{"formula": "TiRe2Si2", "sg": "I4/mmm", "xc": "r²SCAN", "volume of the unit cell (10 atoms) [Å³]": 137.5, "volume per atom [Å³]": 13.75}
{"formula": "Ag3FrS2", "sg": "C2/m, monoclinic", "xc": "PET-MAD-S 1.6 (machine-learned potential)", "remark": "doubtful: it relaxed to a cell whose proportions differ from the given one's by over 8%", "cell volume [Å³]": 385.2, "number of atoms in the cell": 12}
{"formula": "LiNbN2", "sg": "I41md", "xc": "r2SCAN+rVV10", "unit-cell volume (Z = 8) [Å³]": 335.0}
{"formula": "TlF-I", "xc": "r2SCAN+rVV10", "unit cell volume (4 atoms) [Å³]": 85.68}
{"formula": "Cu4AgLi5", "sg": "Cmmm, orthorhombic", "xc": "HISS", "conventional cell volume (20 atoms) [Å³]": 289.8}
{"formula": "SnTiCd2O6", "sg": "R3, rhombohedral", "xc": "GGA-PBEsol", "conventional cell volume (hexagonal axes, 30 atoms) [Å³]": 373.2}
{"formula": "ZrSrO3", "sg": "P4mm, tetragonal", "xc": "rigid-ion Morse (force field)", "remark": "doubtful", "cell volume [Å³]": 71.92, "number of formula units Z": 1}
{"formula": "La3Pt6Cu2Au", "sg": "C2/m", "xc": "HSE", "volume of the conventional unit cell (24 atoms) [Å³]": 450.9}
{"formula": "CsCl-type AlPd", "xc": "LDA", "unit cell volume [Å³]": 27.61, "number of formula units Z": 1}
{"formula": "NbH", "sg": "Cccm, orthorhombic", "xc": "GGA-PBEsol", "cell volume V (Z = 4) [Å³]": 81.06, "volume per atom [Å³]": 10.13}
{"formula": "L12 In3Y", "xc": "r²SCAN", "volume of the conventional unit cell (Z = 1) [Å³]": 98.43}
{"formula": "RuMo3N4", "sg": "P-3m1, trigonal", "xc": "PET-MAD-S 1.6 (machine-learned potential)", "conventional cell volume (8 atoms) [Å³]": 79.37}